Computed values

At the DFT-r2SCAN level, NaRa2ReO6 [Fm-3m] shows an energy above hull of 0.0 meV/atom, a cohesive energy of 5.36 eV/atom, a density of 8.39 g/cm³ and a formation energy with spin-orbit coupling of -2.488 eV/atom.
At the r2SCAN+rVV10 level, C6H20Br2N2O2 [P-1] shows an energy above hull of 100 meV/atom, a cohesive energy of 3.88 eV/atom and a density of 1.84 g/cm³.
At the r2SCAN+rVV10 level, Ba8As5I [I-4] shows an energy above hull of 0.0 meV/atom, a cohesive energy of 3.97 eV/atom, a density of 5.28 g/cm³ and a formation energy with spin-orbit coupling of -1.496 eV/atom.
At the DFT-r2SCAN level, K4UO5 [P-1] shows an energy above hull of 0.0 meV/atom, a cohesive energy of 4.78 eV/atom, a density of 4.39 g/cm³ and a formation energy with spin-orbit coupling of -2.496 eV/atom.
According to r2SCAN+rVV10, Fr3Cu3Sb2 [R-3m] has an energy above hull of 112 meV/atom, a density of 6.48 g/cm³ and a formation energy with spin-orbit coupling of -0.231 eV/atom.
At the DFT-r2SCAN level, Rb2NaIrO6 [Fm-3m] shows an energy above hull of 73 meV/atom, a cohesive energy of 3.80 eV/atom, a density of 5.34 g/cm³ and a formation energy with spin-orbit coupling of -1.130 eV/atom.
At the DFT-r2SCAN level, In7IrTaO8 [F-43m] shows an energy above hull of 58 meV/atom, a cohesive energy of 4.87 eV/atom, a density of 7.81 g/cm³ and a formation energy with spin-orbit coupling of -1.656 eV/atom.
According to DFT-r2SCAN, Ba2MgO2Cl2 [I4/mmm] has an energy above hull of 52 meV/atom, a cohesive energy of 4.90 eV/atom and a density of 4.68 g/cm³.
According to r2SCAN+rVV10, C2H3CuN4 [P21/c] has an energy above hull of 147 meV/atom, a cohesive energy of 4.60 eV/atom and a density of 2.69 g/cm³.
According to r2SCAN+rVV10, CsMgCl3 [P63/mmc] has an energy above hull of 0.0 meV/atom, a cohesive energy of 3.66 eV/atom and a density of 3.19 g/cm³. In experiments on it, the density is 3.09 g/cm³ (hexagonal, CsNiCl3 type, single crystal, X-ray density).
At the r2SCAN+rVV10 level, KCu2AsBr6 [R-3] shows an energy above hull of 86 meV/atom, a cohesive energy of 2.77 eV/atom and a density of 4.05 g/cm³.
According to DFT-r2SCAN, beta-KSiH3 [Pnma] has an energy above hull of 40 meV/atom, a cohesive energy of 2.69 eV/atom and a density of 1.46 g/cm³.
According to r2SCAN+rVV10, KPuI6 [R-3] has an energy above hull of 140 meV/atom, a cohesive energy of 2.67 eV/atom, a density of 4.85 g/cm³ and a formation energy with spin-orbit coupling of -1.035 eV/atom.
According to r2SCAN+rVV10, (H3O)Br·3H2O [P21] has an energy above hull of 0.0 meV/atom, a cohesive energy of 3.42 eV/atom and a density of 1.96 g/cm³.
At the r2SCAN+rVV10 level, Ti3Sn5S12 [Pm] shows an energy above hull of 7 meV/atom, a cohesive energy of 4.41 eV/atom, a density of 4.22 g/cm³ and a formation energy with spin-orbit coupling of -0.957 eV/atom.
At the r2SCAN+rVV10 level, C14H9ClF2O2S [P-1] shows an energy above hull of 309 meV/atom, a cohesive energy of 5.09 eV/atom and a density of 1.64 g/cm³.